Simulation summary

r2SCAN+rVV10 gives Cs₂ZnTe₂ [Ibam] a Te 5p orbital occupancy per atom of 5.2 and a Te 5p-band center vs. VBM (occupied states) of -1.11 eV.
r2SCAN predicts that Ir2SnGe [P21/c] has a Ge 4s orbital occupancy per atom of 1.4, a centroid of the occupied Ge 4s PDOS (E_F = 0) of -9.57 eV, a Ge 4p orbital occupancy per atom of 2.7 and a centroid of the occupied Ge 4p PDOS (E_F = 0) of -4.38 eV.
r2SCAN predicts that MgRhPd₁₄ [Amm2] has a Rh 4d orbital occupancy per atom of 8.3, a centroid of the occupied Rh 4d PDOS (E_F = 0) of -2.37 eV, a Pd 4d orbital occupancy per atom of 9.3 and a centroid of the occupied Pd 4d PDOS (E_F = 0) of -2.61 eV.
r2SCAN gives La₄CuZn₃ [P4/mmm] a La 5d orbital occupancy per atom of 2.6, a centroid of the occupied La 5d PDOS (E_F = 0) of -1.64 eV, a La 4f orbital occupancy per atom of 0.2, a centroid of the occupied La 4f PDOS (E_F = 0) of -1.07 eV, a Cu 3d orbital occupancy per atom of 9.7 and a centroid of the occupied Cu 3d PDOS (E_F = 0) of -3.01 eV.
r2SCAN+rVV10 predicts that Ba₈GaN₂ [C2/m] has a N 2p orbital occupancy per atom of 4.7 and a centroid of the occupied N 2p PDOS (E_F = 0) of -2.02 eV.
r2SCAN+rVV10 gives C4H7BF2N2O2 [P21/c] a C 2p orbital occupancy per atom of 2.7, a C 2p-band center vs. VBM (occupied states) of -5.02 eV, a H 1s orbital occupancy per atom of 0.7, a H 1s-band center vs. VBM (occupied states) of -4.89 eV, a B 2p orbital occupancy per atom of 0.9 and a B 2p-band center vs. VBM (occupied states) of -6.80 eV.
r2SCAN predicts that AgC₃O₄N [Pbca] has an Ag 4d orbital occupancy per atom of 9.9, an Ag 4d-band center vs. VBM (occupied states) of -1.62 eV, a C 2p orbital occupancy per atom of 2.2, a C 2p-band center vs. VBM (occupied states) of -6.13 eV, an O 2p orbital occupancy per atom of 4.5 and an O 2p-band center vs. VBM (occupied states) of -4.41 eV.
r2SCAN predicts that LaCuPF [P4/nmm] has a P 3p orbital occupancy per atom of 4.0, a centroid of the occupied P 3p PDOS (E_F = 0) of -3.55 eV, a F 2p orbital occupancy per atom of 5.5 and a centroid of the occupied F 2p PDOS (E_F = 0) of -7.47 eV.
r2SCAN gives perovskite LaErO₃ a La 5d orbital occupancy per atom of 1.2, a La 5d-band center vs. VBM (occupied states) of -1.82 eV, a La 4f orbital occupancy per atom of 0.2, a La 4f-band center vs. VBM (occupied states) of -1.03 eV, an Er 5d orbital occupancy per atom of 1.2 and an Er 5d-band center vs. VBM (occupied states) of -1.93 eV.
r2SCAN gives Ta₁₀Ga₆N [P-31m] a Ta 5d orbital occupancy per atom of 3.9, a centroid of the occupied Ta 5d PDOS (E_F = 0) of -2.42 eV, a Ga 4s orbital occupancy per atom of 1.0, a centroid of the occupied Ga 4s PDOS (E_F = 0) of -7.40 eV, a Ga 4p orbital occupancy per atom of 2.4 and a centroid of the occupied Ga 4p PDOS (E_F = 0) of -3.15 eV.
r2SCAN+rVV10 predicts that CoTaTe₂ [P2₁/c] has a Te 5p orbital occupancy per atom of 4.2 and a centroid of the occupied Te 5p PDOS (E_F = 0) of -3.61 eV.
r2SCAN gives LaYO₃ [Ibca] a La 5d orbital occupancy per atom of 1.2, a La 5d-band center vs. VBM (occupied states) of -1.86 eV, a La 4f orbital occupancy per atom of 0.2, a La 4f-band center vs. VBM (occupied states) of -0.89 eV, an Y 4d orbital occupancy per atom of 1.2 and an Y 4d-band center vs. VBM (occupied states) of -1.77 eV.
r2SCAN gives Au2PdGa [Fmmm] an Au 5d orbital occupancy per atom of 9.7, a centroid of the occupied Au 5d PDOS (E_F = 0) of -4.82 eV, a Pd 4d orbital occupancy per atom of 9.4, a centroid of the occupied Pd 4d PDOS (E_F = 0) of -2.98 eV, a Ga 4s orbital occupancy per atom of 1.3 and a centroid of the occupied Ga 4s PDOS (E_F = 0) of -6.97 eV.
r2SCAN+rVV10 predicts that Na₃Ce₂AcS₆ [C2/m] has a Ce 5d orbital occupancy per atom of 1.7, a Ce 4f orbital occupancy per atom of 1.2, a Ce 4f-band center vs. VBM (occupied states) of -0.28 eV, an Ac 6d orbital occupancy per atom of 1.8, an Ac 5f orbital occupancy per atom of 0.4 and an Ac 5f-band center vs. VBM (occupied states) of -2.84 eV.
r2SCAN predicts that Ba₂SrGa₂Si₂ [Immm] has a Ba 5p orbital occupancy per atom of 6.0, a centroid of the occupied Ba 5p PDOS (E_F = 0) of -14.11 eV, a Ga 4s orbital occupancy per atom of 1.2, a centroid of the occupied Ga 4s PDOS (E_F = 0) of -6.91 eV, a Ga 4p orbital occupancy per atom of 2.6 and a centroid of the occupied Ga 4p PDOS (E_F = 0) of -2.87 eV.
r2SCAN+U gives NiMn₂O₄ [Imma] a Ni 3d orbital occupancy per atom of 8.2, a Ni 3d-band center vs. VBM (occupied states) of -2.85 eV, a Mn 3d orbital occupancy per atom of 5.0, a Mn 3d-band center vs. VBM (occupied states) of -3.76 eV, an O 2p orbital occupancy per atom of 5.1 and an O 2p-band center vs. VBM (occupied states) of -4.02 eV.
r2SCAN predicts that ScCo₂GeC [Cmcm] has a Sc 3d orbital occupancy per atom of 1.8, a centroid of the occupied Sc 3d PDOS (E_F = 0) of -2.90 eV, a Co 3d orbital occupancy per atom of 7.9, a centroid of the occupied Co 3d PDOS (E_F = 0) of -2.37 eV, a Ge 4s orbital occupancy per atom of 1.4 and a centroid of the occupied Ge 4s PDOS (E_F = 0) of -9.79 eV.
r2SCAN predicts that Y₂Ni₄PtGe₃ [P-4m2] has an Y 4d orbital occupancy per atom of 2.1, a centroid of the occupied Y 4d PDOS (E_F = 0) of -2.81 eV, a Ni 3d orbital occupancy per atom of 8.9, a centroid of the occupied Ni 3d PDOS (E_F = 0) of -2.04 eV, a Pt 5d orbital occupancy per atom of 9.0 and a centroid of the occupied Pt 5d PDOS (E_F = 0) of -3.72 eV.
r2SCAN gives Ti₅MoNi₄ [P4/mmm] a Ti 3d orbital occupancy per atom of 2.9, a centroid of the occupied Ti 3d PDOS (E_F = 0) of -2.12 eV, a Mo 4d orbital occupancy per atom of 5.6, a centroid of the occupied Mo 4d PDOS (E_F = 0) of -1.98 eV, a Ni 3d orbital occupancy per atom of 8.8 and a centroid of the occupied Ni 3d PDOS (E_F = 0) of -2.63 eV.
r2SCAN+rVV10 predicts that C7H9NO2 [P-1] has a N 2p orbital occupancy per atom of 3.6 and a N 2p-band center vs. VBM (occupied states) of -3.46 eV.
r2SCAN+rVV10 predicts that VS₂I₂ [P-1] has a V 3d orbital occupancy per atom of 3.8, a V 3d-band center vs. VBM (occupied states) of -1.75 eV, a S 3p orbital occupancy per atom of 4.2, an I 5p orbital occupancy per atom of 5.2 and an I 5p-band center vs. VBM (occupied states) of -1.97 eV.
r2SCAN predicts that LaRhPO [P4/nmm] has a P 3p orbital occupancy per atom of 3.5, a centroid of the occupied P 3p PDOS (E_F = 0) of -4.56 eV, an O 2p orbital occupancy per atom of 4.7 and a centroid of the occupied O 2p PDOS (E_F = 0) of -4.23 eV.
r2SCAN+rVV10 gives Tl₃PaI₂Cl₆ [C2/m] an I 5p orbital occupancy per atom of 5.3, an I 5p-band center vs. VBM (occupied states) of -0.86 eV, a Cl 3p orbital occupancy per atom of 5.2 and a Cl 3p-band center vs. VBM (occupied states) of -3.45 eV.
r2SCAN gives Zr₆Ni₂N [C2/m] a Zr 4d orbital occupancy per atom of 3.0, a centroid of the occupied Zr 4d PDOS (E_F = 0) of -1.80 eV, a Ni 3d orbital occupancy per atom of 8.8, a centroid of the occupied Ni 3d PDOS (E_F = 0) of -2.47 eV, a N 2p orbital occupancy per atom of 4.1 and a centroid of the occupied N 2p PDOS (E_F = 0) of -4.86 eV.
r2SCAN gives ScFeCo₂Sb₂ [Pmn2₁] a Sb 5s orbital occupancy per atom of 1.6, a centroid of the occupied Sb 5s PDOS (E_F = 0) of -10.07 eV, a Sb 5p orbital occupancy per atom of 3.8 and a centroid of the occupied Sb 5p PDOS (E_F = 0) of -3.62 eV.
r2SCAN+rVV10 gives H₁₄SiC₄N₂F₆ [P-1] a N 2p orbital occupancy per atom of 4.0, a N 2p-band center vs. VBM (occupied states) of -5.31 eV, a H 1s orbital occupancy per atom of 0.6, a H 1s-band center vs. VBM (occupied states) of -3.89 eV, a Si 3p orbital occupancy per atom of 0.6 and a Si 3p-band center vs. VBM (occupied states) of -3.87 eV.
r2SCAN predicts that RbY(SO₄)₂ [P2/c] has an O 2p orbital occupancy per atom of 4.9 and an O 2p-band center vs. VBM (occupied states) of -2.63 eV.
r2SCAN predicts that Sc3Ni2Si4 [Pnma] has a Sc 3d orbital occupancy per atom of 2.0, a centroid of the occupied Sc 3d PDOS (E_F = 0) of -2.21 eV, a Ni 3d orbital occupancy per atom of 8.9, a centroid of the occupied Ni 3d PDOS (E_F = 0) of -2.48 eV, a Si 3p orbital occupancy per atom of 3.1 and a centroid of the occupied Si 3p PDOS (E_F = 0) of -3.57 eV.
r2SCAN predicts that HfTi₂NiIr₂Al₃ [Amm2] has a Hf 5d orbital occupancy per atom of 3.1, a centroid of the occupied Hf 5d PDOS (E_F = 0) of -3.03 eV, a Ti 3d orbital occupancy per atom of 2.8, a centroid of the occupied Ti 3d PDOS (E_F = 0) of -2.25 eV, a Ni 3d orbital occupancy per atom of 8.9 and a centroid of the occupied Ni 3d PDOS (E_F = 0) of -2.36 eV.
r2SCAN+U predicts that MgInVO₄ [P4₁22] has an In 5s orbital occupancy per atom of 0.6, an In 5s-band center vs. VBM (occupied states) of -6.43 eV, an In 5p orbital occupancy per atom of 0.8, an In 5p-band center vs. VBM (occupied states) of -4.88 eV, a V 3d orbital occupancy per atom of 3.1 and a V 3d-band center vs. VBM (occupied states) of -2.12 eV.
r2SCAN gives ScInGe [Cmcm] a Ge 4s orbital occupancy per atom of 1.4, a centroid of the occupied Ge 4s PDOS (E_F = 0) of -8.47 eV, a Ge 4p orbital occupancy per atom of 3.1 and a centroid of the occupied Ge 4p PDOS (E_F = 0) of -2.72 eV.
r2SCAN+U predicts that ZnNiFeO(PO₄)₂ [Pnma] has a Zn 3d orbital occupancy per atom of 10, a Zn 3d-band center vs. VBM (occupied states) of -5.03 eV, a Ni 3d orbital occupancy per atom of 8.1, a Ni 3d-band center vs. VBM (occupied states) of -3.16 eV, a Fe 3d orbital occupancy per atom of 5.6 and a Fe 3d-band center vs. VBM (occupied states) of -5.84 eV.